Computed values

Formula & Symmetry & Functional & Result \\
\hline
Co₃Si & I4/mcm, tetragonal & r2SCAN meta-GGA & unit cell volume 169.4 Å³; number of formula units Z 4; volume per atom 10.59 Å³ \\
Pt₂TlSe₃ & R3̄m, rhombohedral & r2SCAN+rVV10 & unit cell volume (hexagonal axes, Z = 6) 856.1 Å³ \\
thallium monotelluride (TlTe) & R3̄m, rhombohedral & r2SCAN+rVV10 & unit cell volume (hexagonal axes) 447.0 Å³; number of atoms in the cell 12 \\
NbTaHf₁₀Si₂₀As₄ & P1̄, triclinic & r2SCAN meta-GGA & unit cell volume 1184 Å³; number of formula units Z 2; volume per atom 16.44 Å³ \\